First-principles data

Pb6Se5 (C2/m), (10-1) surface plane, Pb6Se5-terminated, with Pb6Se5 beneath | r2SCAN+rVV10 | surface energy: 0.28 J/m2
ordered CdS0.2Se0.4Te0.4 (R3m) | TASK | calculated Eg: 1.39 eV
RhLa2Ca2 (P4/mmm) | r2SCAN meta-GGA | spectral width of the indefinite-permittivity range: 0.00 eV | mean imaginary part of the interband dielectric function from 800 to 2500 nm: 31
Co2BaGe2 (Fddd) | r2SCAN meta-GGA | magnetic moment: 0.00 μB per atom